Simulation summary

PtOF₂ (space group Pca2₁, #29)
functional: r2SCAN+rVV10 shifted to the HSE06 gap
calculated onset above band gap: 0.23 eV
onset of direct absorption at 10 per μm: 3.01 eV
direct absorption at 589 nm: 0.00 per μm
efficiency of an ideal solar cell 0.5 μm thick by direct absorption: 9.0 %